Computed values

- GaTiTaO₆ (space group P4₂nm): PBE+D3 magnetic moment 0.00 μB/formula unit
- Lu₄CoSn₈ (space group Pmm2): DFT (PBE) total magnetic moment 0.00 μB/formula unit
- Li₂TaC₂ (space group P3̄m1): DFT (PBE) magnetic moment 0.00 μB per formula unit
- Co₇Pd₂ (space group P3̄1m): r2SCAN meta-GGA (remark: another spin order may be lower) total spin moment per formula unit 13.75 μB
- Mg₂RuB₂ (space group P4/mbm): r2SCAN meta-GGA total spin moment per formula unit 0.00 μB
- CaBeF₄ (space group P6₂22): DFT (PBE) magnetic moment per formula unit 0.00 μB
- CoCu₂ (space group Cmcm): SCAN+rVV10 (remark: other calculations of this phase find no net moment) net moment per formula unit 1.82 μB
- SrAg₂F₆ (space group P2₁/m): r2SCAN meta-GGA total magnetic moment 0.00 μB/formula unit
- Lu4CoMnO8 (space group P2/m): r²SCAN+U (remark: the magnetic order is undecided) total magnetic moment 0.00 μB per formula unit
- BaBe₂FeO₄ (space group P6̄2c): r2SCAN meta-GGA (remark: another spin order may be lower) net moment per formula unit 4.0 μB
- HgIn₄Se₃ (space group Pmn2₁): r²SCAN+rVV10 magnetic moment 0.00 μB per formula unit
- Sb2O2(SO4) (space group C2): r²SCAN+D4 net magnetic moment 0.00 μB/formula unit
- Li6Cd2ZnSi3Se12 (space group I-4): r²SCAN+rVV10 magnetic moment 0.00 μB/formula unit
- MnRh₂WO₈ (space group Cmmm): OFR2 (remark: another spin order may be lower) net moment per formula unit 3.10 μB
- Fe₅B (space group Cmcm): r2SCAN meta-GGA magnetic moment 12.35 μB/formula unit
- BaAc₂PdO₅ (space group P4/mbm): r2SCAN meta-GGA total magnetic moment 0.00 μB per formula unit